crystal, space group, case, method, remark, result
Pt8Ir2Te3Se17, "Pm, no. 6", -, r2SCAN meta-GGA, -, ρ 8.61 g/cm³; atomization energy per atom 4.07 eV per atom
NaAlH4, I41/a, -, r2SCAN meta-GGA, -, single-crystal elastic constant C11 44.7 GPa; single-crystal elastic constant C12 11.5 GPa; single-crystal elastic constant C13 10.1 GPa; single-crystal elastic constant C33 34.4 GPa; single-crystal elastic constant C44 13.8 GPa; single-crystal elastic constant C66 16.3 GPa
Ba6Sr8Ir, R-3, -, r2SCAN meta-GGA, -, density of states at the Fermi level with spin-orbit coupling 0.99 per eV per atom
ScTi2Sb, "Cmcm, no. 63", -, r2SCAN meta-GGA, -, total magnetic moment per atom 0.00 μ_B/atom
GeSi, P-6m2, (0001) surface, r²SCAN+rVV10, -, E_vac − E_VBM 4.66 eV
MgVCoPd5, "P4/mmm, no. 123", "double counting: fixed, bands: r2scan, kelvin: 600", "r²SCAN+DMFT at 600 K with a fixed double counting, paramagnetic", -, "theoretical paramagnetic-phase band gap from dynamical mean-field theory 0.0 eV; largest long-time local moment (z component, paramagnetic DMFT) 0.93 μ_B"
BaSi6ON8, "Imm2, no. 44", "N on the Si site, 8e Wyckoff site, (x, y, z) = (0.2, 0.34, 0.97)", r²SCAN with HSE06 band edges, further charges may be stable, unpaired electron number in the q = +1 state 0.00; unpaired electron number in the q = 0 state 1; unpaired electron number in the q = -1 state 0.00; unpaired electron number in the q = -2 state 1; unpaired electron number in the q = -3 state 0.00
La2CuGaSe5, Cmc21, -, r²SCAN+SOC, -, r²SCAN energy gap with spin-orbit interaction 0.84 eV